First-principles data

| compound | symmetry | case | method | κ_L along a [W m-1 K-1] | κ_L along b [W m-1 K-1] | κ_ph ∥ c [W m-1 K-1] |
|---|---|---|---|---|---|---|
| Y4N2Te2S | C2/m | at 300 K | DFT-r2SCAN | 4.4 | 5.4 | 3.9 |